Boltzmann equation in PET-MAD, on a structure that the potential relaxed and DFT didn't gives GaGe2LiN4 in Pmn21 (temperature: 300) a MLIP-BTE fraction of phonon thermal conductivity arising from intermode tunneling at 300 K of 0.22 %, a relative contribution of four-phonon processes to the scattering of heat-carrying modes at 300 K, from the Boltzmann transport equation with a machine-learned potential of 1.7 %, a MLIP-BTE mean free path Λ50 at 50% thermal conductivity accumulation at 300 K of 255.0 nm, a lattice thermal conductivity along the a axis at 300 K from the Boltzmann transport equation with a machine learning interatomic potential of 68.27 W/(m·K), a b-axis lattice thermal conductivity at 300 K (machine-learned interatomic potential, phonon BTE) of 52.13 W/(m·K) and a c-axis phonon thermal conductivity κph at T = 300 K (Boltzmann transport equation, MLFF) of 68.86 W/(m·K).
Boltzmann equation in PET-MAD, on a structure that the potential relaxed and DFT didn't predicts that AlLiSiTe4 in Pm (temperature: 300) has a MLIP-BTE fraction of phonon thermal conductivity arising from intermode tunneling at 300 K of 1.00 %, a relative contribution of four-phonon processes to the scattering of heat-carrying modes at 300 K, from the Boltzmann transport equation with a machine-learned potential of 10.0 %, a MLIP-BTE mean free path Λ50 at 50% thermal conductivity accumulation at 300 K of 34.9 nm, a lattice thermal conductivity along the a axis at 300 K from the Boltzmann transport equation with a machine learning interatomic potential of 6.89 W/(m·K), a b-axis lattice thermal conductivity at 300 K (machine-learned interatomic potential, phonon BTE) of 10.49 W/(m·K) and a c-axis phonon thermal conductivity κph at T = 300 K (Boltzmann transport equation, MLFF) of 1.65 W/(m·K).